DFT results

According to DFT (r2SCAN), the Pt-Au-Zn compound PtAuZn in Amm2, orthorhombic has a ΔE_hull of 83 meV/atom, an E_coh per atom of 3.86 eV per atom, a DOS at the Fermi level of 0.18 per eV per atom, a γ_bare of 1.26 mJ/(mol K²), a calculated density of 16.45 g/cm3 and a heat of formation with spin-orbit effects included of -0.329 eV per atom.

At the DFT (r2SCAN) level, yttrium nickel iridium germanide (YNiIrGe2) in I-4m2, tetragonal shows a ΔE_hull of 79 meV/atom, an E_coh per atom of 5.47 eV per atom, a DOS at the Fermi level of 0.35 per eV per atom, a γ_bare of 4.15 mJ/(mol K²), a calculated density of 9.55 g/cm3 and a heat of formation with spin-orbit effects included of -0.729 eV per atom.

At the DFT (r2SCAN) level, magnesium zinc oxide (Mg3ZnO4) in Cm, monoclinic shows a constant-volume heat capacity (Cv, 50 K) of 14.4 J/(mol K), a constant-volume heat capacity (Cv, 100 K) of 48.0 J/(mol K), a constant-volume heat capacity (Cv, 200 K) of 111.2 J/(mol K), a constant-volume heat capacity (Cv, 298 K) of 148.0 J/(mol K), a constant-volume heat capacity (Cv, 600 K) of 184.0 J/(mol K) and a constant-volume heat capacity (Cv, 1000 K) of 193.6 J/(mol K).

At the DFT (r2SCAN) level, strontium platinum arsenide (Sr2Pt8As) in Amm2, orthorhombic shows a ΔE_hull of 0.0 meV/atom, an E_coh per atom of 5.43 eV per atom, a DOS at the Fermi level of 0.46 per eV per atom, a γ_bare of 12.0 mJ/(mol K²), a calculated density of 14.35 g/cm3 and a heat of formation with spin-orbit effects included of -0.675 eV per atom.

According to DFT (r2SCAN), barium palladium silicide (Ba4Pd2Si21) in Ama2, orthorhombic has a ΔE_hull of 0.0 meV/atom, an E_coh per atom of 4.54 eV per atom, a DOS at the Fermi level of 0.21 per eV per atom, a γ_bare of 13.0 mJ/(mol K²) and a calculated density of 4.00 g/cm3.

At the DFT (r2SCAN) level, barium silver copper fluoride (BaAg2CuF8) in I-4, tetragonal shows a ΔE_hull of 93 meV/atom, an E_coh per atom of 3.65 eV per atom, a DOS at the Fermi level of 0.14 per eV per atom, a γ_bare of 3.8 mJ/(mol K²) and a calculated density of 5.64 g/cm3.

According to r2SCAN+rVV10, harmonic, Be16Mg4S3Se17 in P-4m2, tetragonal (element: Mg) has an upper-to-lower edge frequency ratio of the lowest phonon band gap (r2SCAN, 1 if no gap) of 1, a ZPVE (r²SCAN) of 57.1 meV/atom, a lattice vibrational entropy (r2SCAN, T = 298 K) of 912 J/(mol K), a mean vibration frequency of magnesium atoms with the r²SCAN meta-GGA of 277 cm-1 and a mean force constant of Mg from dispersion-corrected r2SCAN of 129 N/m.

At the DFT (r2SCAN) level, hexagonal barium aluminate (BaAl2O4) in P63, hexagonal shows a phonon entropy at 50 K of 14.7 J/(mol K), a phonon entropy at 100 K of 42.7 J/(mol K), a phonon entropy at 200 K of 94.5 J/(mol K), a phonon entropy at 298 K of 138.6 J/(mol K), a phonon entropy at 600 K of 238.0 J/(mol K) and a phonon entropy at 1000 K of 321.3 J/(mol K). When BaAl2O4 (hexagonal, P63) is measured, the standard entropy is 148.5 J/(mol K) (298 K).

At the r2SCAN+rVV10 level, amorphous Si56N44 at 2.637 g/cm³ (remark: a learned potential made the glass) shows a vibrational entropy at 300 K of 1.49 k_B per atom and a ZPE of 96.2 meV/atom.

At the DFT (r2SCAN) level, PdZn5 in Cmmm shows a ΔE_hull of 33 meV/atom, an E_coh per atom of 2.15 eV per atom, a DOS at the Fermi level of 0.24 per eV per atom, a γ_bare of 3.36 mJ/(mol K²) and a calculated density of 8.64 g/cm3.

According to PBEsol+DMFT, hafnium molybdenum carbide (HfMo2C2) in R-3m, rhombohedral has a Sommerfeld coefficient of 7.240 mJ/(mol K²).

According to DFT (r2SCAN), O2SeSr2TeZn2 in P3m1, trigonal has a phonon entropy at 50 K of 33.6 J/(mol K), a phonon entropy at 100 K of 97.6 J/(mol K), a phonon entropy at 200 K of 197.6 J/(mol K), a phonon entropy at 298 K of 267.2 J/(mol K), a phonon entropy at 600 K of 400.0 J/(mol K) and a phonon entropy at 1000 K of 500.0 J/(mol K).

According to DFT (r2SCAN), B2BaGeS6 in P1, triclinic has a phonon entropy at 50 K of 23 J/(mol K), a phonon entropy at 100 K of 71 J/(mol K), a phonon entropy at 200 K of 163 J/(mol K), a phonon entropy at 298 K of 237 J/(mol K), a phonon entropy at 600 K of 391 J/(mol K) and a phonon entropy at 1000 K of 514 J/(mol K).

According to r2SCAN+rVV10, harmonic, at constant volume, hafnium nickel arsenide (Hf3Ni3As4) in I-43d, cubic has a Cv (r2SCAN, harmonic, T = 298 K) of 233 J/(mol K).

According to DFT (r2SCAN), Mo2AlSi3 in P1 has a ΔE_hull of 0.0 meV/atom, an E_coh per atom of 5.26 eV per atom, a DOS at the Fermi level of 0.32 per eV per atom, a γ_bare of 4.50 mJ/(mol K²) and a calculated density of 6.11 g/cm3.

According to DFT (r2SCAN), La2W2N5H in Amm2 has a ΔE_hull of 0.0 meV/atom, an E_coh per atom of 6.13 eV per atom, a DOS at the Fermi level of 0.25 per eV per atom, a γ_bare of 5.8 mJ/(mol K²), a calculated density of 9.53 g/cm3 and a heat of formation with spin-orbit effects included of -1.114 eV per atom.